First-principles data

crystal; symmetry; case; method; result
NpSn3; Pm-3m; +4.5% (001) biaxial strain; PBEsol; "density 9.927 g/cc; average nearest-neighbour interatomic distance 3.231 Å; shortest Np–neighbor distance in the first coordination shell 3.231 Å; distance from Np to its farthest first-shell neighbor 3.374 Å; perpendicular strain ε_⊥ along the (001) normal -4.567 %"
RuP3O9; P-1; at 600 K; r2SCAN; "lattice thermal conductivity along the a axis 3.0 W m⁻¹ K⁻¹; κ_lat (b axis) 2.7 W m⁻¹ K⁻¹; lattice thermal conductivity along [001] 2.9 W m⁻¹ K⁻¹"
MgHg3In2; P-6m2; -; r2SCAN; cell volume per atom 24.3 Å3/atom
Ga2AlAsSb2; P3m1; uniaxial [0001] strain of +2.25%; LDA; minimum optical phonon frequency ω_min at the Γ point (imaginary modes negative) 46.52 cm-1
ordered GeSe0.8S0.2; C2/m; -; HSE06 + SOC; "undoped electrical conductivity over relaxation time at room temperature 0.095 ×10¹⁸ per Ω m s; undoped electrical conductivity over relaxation time at 600 K 1.1 ×10¹⁸ per Ω m s; undoped electrical conductivity over relaxation time at 900 K 3.4 ×10¹⁸ per Ω m s"
HfRuB4; Cmmm; -; r2SCAN; density of electronic states at ε_F 0.23 per eV per atom
In2WN4; Fd-3m; spin polarisation off; r2SCAN; cell volume per atom 12.8 Å3/atom
ordered CdTe0.75Se0.25; P-43m; V_Cd center; r²SCAN+rVV10 with HSE06 band edges; "(2+/0) transition level above the valence band 0.15 eV; (2+/0) transition level below the conduction band 1.29 eV; (-/2-) double acceptor level above the valence band 0.69 eV; (-/2-) double acceptor level below the conduction band 0.76 eV"
PbAg2Se2; I4/mmm; -; PET-OMat-S (machine-learned potential); compression modulus 53 GPa
RbK3ZnSb2; P63/mmc; -; r²SCAN+rVV10; "distance to the convex hull 1 meV/atom; cohesive energy E_c 2.11 eV atom⁻¹; density 3.10 g/cc; formation energy with SOC -0.554 eV atom⁻¹"
BaCu5Ga2; Immm; -; r2SCAN; "Ga 4p electron count per atom (filled states) 2.8; occupied Ga 4p band centre relative to E_F -2.57 eV"
MnSnO4; I41md; -; r2SCAN; net magnetic moment μ 0.00 μB/atom